Computed values

| formula | symmetry | method | result |
|---|---|---|---|
| La2MnGaO6 | C2/m | r2SCAN | unit cell volume 240.6 Å³; number of atoms in the cell 20 |
| Mg2Cu2SnSb | Pmn21 | PBEsol | conventional cell volume (12 atoms) 232.3 Å³; volume per atom 19.35 Å³ |
| Sc3Sb2Se | Immm | HSE06 | cell volume 282.5 Å³; number of atoms in the cell 12 |
| type-II clathrate silicon | - | r2SCAN | cell volume V 3159 Å³; number of atoms in the cell 136 |
| Pt4SiGe3 | Pm | PET-OMat-S (machine-learned potential) | unit cell volume 147.4 Å³; number of formula units Z 1 |
| NbVO4 | Pmc21 | MACE-MPA-0 (machine-learned potential) | cell volume 155.7 Å³; number of atoms in the cell 12 |
| Cs2KIrO6 | Fm-3m | r2SCAN | unit cell volume 730.2 Å³; number of formula units Z 4 |
| YH2S2Cl | P21/m | BEEF-vdW | unit cell volume (12 atoms) 236.6 Å³; volume per atom 19.71 Å³ |
| RuPt | P-6m2 | LDA+SOC | conventional cell volume 28.02 Å³; number of formula units Z 1 |
| ScNi4Ga | F-43m | HISS | unit-cell volume (Z = 4) 298.6 Å³; volume per atom 12.44 Å³ |
| Cu3VSSe3 | R3m | HSE06 | unit-cell volume (hexagonal axes, 24 atoms) 529.6 Å³ |
| Sc2S3 | Pnma | r2SCAN | unit cell volume (Z = 4) 398.0 Å³ |
| Hg2PI2 | P-1 | PET-OMat-S+D3(BJ) (machine-learned potential) | unit cell volume 322.2 Å³; number of atoms in the cell 10; volume per atom 32.22 Å³ |
| SrCrF5 | C2/c | r2SCAN+U | unit cell volume 439.0 Å³; number of formula units Z 4; volume per atom 15.68 Å³ |
| In3GaSb4 | Pm-3m | r2SCAN | conventional cell volume 217.6 Å³; number of formula units Z 1 |
| MoKrI3 | P63/mmc | r2SCAN+rVV10 | unit-cell volume 379.5 Å³; number of atoms in the cell 10 |